crystal & space group & case & functional & result \\
\hline
MnSeO₃ & Pnma, No. 62 & - & HSE06 & calculated band gap 4.71 eV \\
InVO₄ & I4₁/amd, No. 141 & electron carriers & r2SCAN + spin-orbit coupling & thermoelectric power (TEP) at 600 K with doping of 1e+18 per cubic centimetre -752 μV/K; thermoelectric power (TEP) at 600 K with doping of 1e+19 per cubic centimetre -554 μV/K; thermoelectric power (TEP) at 600 K with doping of 1e+20 per cubic centimetre -356 μV/K; thermoelectric power (TEP) at 600 K with doping of 1e+21 per cubic centimetre -165 μV/K \\